First-principles data

DFT-r2SCAN gives ScZr5In3 (P63/mcm) a unit-cell volume of 404.8 Å³ and a number of formula units Z of 2.